Calculations on ScPt2Ge [P63/mmc, no. 194] with r2SCAN yield a 450 nm reflectance of 38 %, a 550 nm reflectance of 39 %, a 633 nm reflectance of 47 % and a 650 nm reflectance of 50 %.

Calculations on Mg2Ag2Au5 [P-1, no. 2] with r2SCAN yield a 450 nm reflectance of 58 %, a 550 nm reflectance of 77 %, a 633 nm reflectance of 83 % and a 650 nm reflectance of 84 %.

Calculations on TaAgZn2 [P4/mmm] with r2SCAN yield a 450 nm reflectance of 43 %, a 550 nm reflectance of 51 %, a 633 nm reflectance of 54 % and a 650 nm reflectance of 55 %.

With r2SCAN, we obtain for TbBe13 [Fm-3c, no. 226] a 450 nm reflectance of 43 %, a 550 nm reflectance of 48 %, a 633 nm reflectance of 48 % and a 650 nm reflectance of 48 %.

With r2SCAN, we obtain for YNiGa5 [P4/mmm, no. 123] a 450 nm reflectance of 62 %, a 550 nm reflectance of 61 %, a 633 nm reflectance of 58 % and a 650 nm reflectance of 58 %.

With r2SCAN, we obtain for BaAu2Ga6 [P4/mmm, no. 123] a 450 nm reflectance of 74 %, a 550 nm reflectance of 72 %, a 633 nm reflectance of 74 % and a 650 nm reflectance of 75 %.

With r2SCAN, we obtain for Ca3Cu3Zn [C2/m, no. 12] a 450 nm reflectance of 59 %, a 550 nm reflectance of 68 %, a 633 nm reflectance of 69 % and a 650 nm reflectance of 70 %.

With r2SCAN, we obtain for Ba6Au5As [Immm] a 450 nm reflectance of 27 %, a 550 nm reflectance of 40 %, a 633 nm reflectance of 47 % and a 650 nm reflectance of 49 %.

Calculations on cubic Laves phase EuPd2 with r2SCAN yield a 450 nm reflectance of 55 %, a 550 nm reflectance of 57 %, a 633 nm reflectance of 55 % and a 650 nm reflectance of 56 %.

Calculations on Mo5Cr [Cmmm, no. 65] with r2SCAN yield a 450 nm reflectance of 58 %, a 550 nm reflectance of 61 %, a 633 nm reflectance of 59 % and a 650 nm reflectance of 60 %.

Calculations on Sc2ZrNi4Ge2Si2 [Immm, no. 71] with r2SCAN yield a 450 nm reflectance of 46 %, a 550 nm reflectance of 50 %, a 633 nm reflectance of 48 % and a 650 nm reflectance of 48 %.

With r2SCAN, we obtain for Ca4AlP [P2/c, no. 13] a 450 nm reflectance of 27 %, a 550 nm reflectance of 33 %, a 633 nm reflectance of 41 % and a 650 nm reflectance of 42 %.

With r2SCAN+rVV10, we obtain for CaFeP [P4/nmm] a 450 nm reflectance of 37 %, a 550 nm reflectance of 44 %, a 633 nm reflectance of 43 % and a 650 nm reflectance of 43 %.

With r2SCAN, we obtain for ScZr2Rh9 [P4/mmm, no. 123] a 450 nm reflectance of 53 %, a 550 nm reflectance of 56 %, a 633 nm reflectance of 70 % and a 650 nm reflectance of 71 %.

With r2SCAN, we obtain for Ba2Pd6GaP [R-3m] a 450 nm reflectance of 51 %, a 550 nm reflectance of 48 %, a 633 nm reflectance of 48 % and a 650 nm reflectance of 48 %.

With r2SCAN, we obtain for Sr2NiPdGa4 [Amm2, no. 38] a 450 nm reflectance of 42 %, a 550 nm reflectance of 45 %, a 633 nm reflectance of 56 % and a 650 nm reflectance of 60 %.

With r2SCAN, we obtain for MgZn5 [Cmmm, no. 65] a 450 nm reflectance of 80 %, a 550 nm reflectance of 85 %, a 633 nm reflectance of 90 % and a 650 nm reflectance of 90 %.

With r2SCAN, we obtain for CrPd2Pt [P4/mmm, no. 123] a 450 nm reflectance of 58 %, a 550 nm reflectance of 57 %, a 633 nm reflectance of 67 % and a 650 nm reflectance of 69 %.

With r2SCAN, we obtain for ScPdAs [Pnma, no. 62] a 450 nm reflectance of 49 %, a 550 nm reflectance of 52 %, a 633 nm reflectance of 52 % and a 650 nm reflectance of 52 %.

Calculations on SrAu2Ga5 [C2/m, no. 12] with r2SCAN yield a 450 nm reflectance of 67 %, a 550 nm reflectance of 68 %, a 633 nm reflectance of 67 % and a 650 nm reflectance of 67 %.

Calculations on Cu5Au5Al2 [C2/m] with r2SCAN yield a 450 nm reflectance of 52 %, a 550 nm reflectance of 57 %, a 633 nm reflectance of 79 % and a 650 nm reflectance of 82 %.

With r2SCAN, we obtain for GdRhPt [Imma, no. 74] a 450 nm reflectance of 59 %, a 550 nm reflectance of 60 %, a 633 nm reflectance of 62 % and a 650 nm reflectance of 62 %.

Calculations on La2RhAs2 [P63/mmc, no. 194] with r2SCAN+rVV10 yield a 450 nm reflectance of 31 %, a 550 nm reflectance of 36 %, a 633 nm reflectance of 38 % and a 650 nm reflectance of 38 %.

Calculations on ScPd2Au2 [C2/m, no. 12] with r2SCAN yield a 450 nm reflectance of 47 %, a 550 nm reflectance of 52 %, a 633 nm reflectance of 48 % and a 650 nm reflectance of 47 %.